DFT results

trigonal Pt6CuZn10 (P-31m) | r2SCAN meta-GGA | colour CIELAB (L*): 85 | colour CIELAB (a*): 3 | colour CIELAB (b*): 10 | colour CIELAB (C*): 11